Calculated properties

monoclinic zirconium dioxide (P21/c, No. 14), Ca_{Zr}-Ca_{Zr} associate; PBE0 (remark: the host may rearrange around Ca_Zr–Ca_Zr(-2)); transition level ε(2-/4-) measured from the VBM 2.37 eV